PBEsol predicts that Ti3OsIr [P4mm, tetragonal] has a unit cell volume (10 atoms) of 146.8 Å³.
HSE06 predicts that Sb2O2Te [I4/mmm] has a unit cell volume of 183.8 Å³, a number of atoms in the cell of 10 and a volume per atom of 18.38 Å³.
r2SCAN gives Ta2RhSi2 [P4/mbm, tetragonal] a unit cell volume (10 atoms) of 147.5 Å³.
LDA predicts that C15 SrPt2 has a unit cell volume (Z = 8) of 454.4 Å³.
r2SCAN predicts that Ti3TaW2C6 [P6_3mc, hexagonal] has a unit cell volume (24 atoms) of 247.9 Å³ and a volume per atom of 10.33 Å³.
r2SCAN predicts that TiIrO4 [P2/c, monoclinic] has a unit cell volume of 125.8 Å³, a number of formula units Z of 2 and a volume per atom of 10.48 Å³.
r2SCAN predicts that SnNb5Se8 [C2/m, monoclinic] has a unit cell volume (Z = 2) of 587.7 Å³.
r2SCAN predicts that cobaltkieserite (CoSO4·H2O) has a unit cell volume of 352.1 Å³ and a number of formula units Z of 4.
PBE0 gives Ba3Mg2(CO3)4(C2O4) [C2, monoclinic] a unit cell volume (54 atoms) of 689.6 Å³.
PBEsol gives CoPdNi4 [Cmmm] a unit cell volume (12 atoms) of 134.1 Å³.
r2SCAN gives Mg2SeS [P4/mmm, tetragonal] a unit cell volume of 227.8 Å³ and a number of formula units Z of 3.
PBE0 gives Li4CuGa2SbS8 [P-42m, tetragonal] a unit cell volume of 323.0 Å³ and a number of atoms in the cell of 16.